Computed values

r²SCAN gives Sc8As3P3S in R-3m a volume of the unit cell (hexagonal axes) of 909.5 Å³ and a number of formula units Z of 3.